Calculated properties

crystal & functional & result \\
\hline
tetragonal ZrAl$_3$(001)/orthorhombic SrZrO$_3$(010) interface & r²SCAN+rVV10 & shortest distance across 1.91 Å; interface dipole 1.62 eV \\
L12 Ni$_3$Si(110)/cubic Mo$_3$Ge(110) interface, coincidence cell 2 & r²SCAN+rVV10 & shortest distance across 2.50 Å \\
tetragonal Ta$_5$Si$_3$(110)/cubic PbSe(110) interface & r²SCAN+rVV10 & shortest distance across 2.58 Å; interface dipole -0.0527 eV \\
P-62m Pd2Ge(10-11) on P42/mnm MnF2(110) & r²SCAN+rVV10 & shortest distance across 2.33 Å; interface dipole -0.62 eV \\